{"formula": "HgPbF6", "sg": "R-3, rhombohedral", "xc": "SevenNet-0 (machine-learned potential)", "remark": "doubtful: it relaxed to a cell whose proportions differ from the given one's by over 8%", "volume per atom [Å³/atom]": 17.9}
{"formula": "UCo4Sn", "sg": "F-43m, cubic", "case": "uniaxial [111] strain of +1%", "xc": "hybrid DFT (HSE06)", "volume per atom [Å³/atom]": 13.5}